DFT results

- SiO2 (I4_1/amd): PET-OMat-S+D3(BJ) (machine-learned potential) cell volume (Z = 4) 103.9 Å³
- Hf2Zr6ON (I4/mmm): PBEsol unit cell volume (20 atoms) 362.8 Å³
- BaCaSn2Te4 (P2/m): PBEsol volume of the unit cell 273.4 Å³, number of formula units Z 1
- Hf3Mn2Al6 (Pmmn): r2SCAN cell volume V 367.8 Å³, number of formula units Z 2